DFT results

## BiZrO4 (P-1)
DFT (r2SCAN) results
depth of the electron polaron state below the conduction band minimum: 1.33 eV
self-trapping energy of the electron polaron: 0.50 eV
electron self-trapping energy at a metal or metalloid site: 0.50 eV

## gallium aluminum oxide (GaAl7O12) (R-3)
DFT (r2SCAN) results
depth of the electron polaron state below the conduction band minimum: 2.49 eV
self-trapping energy of the electron polaron: 0.56 eV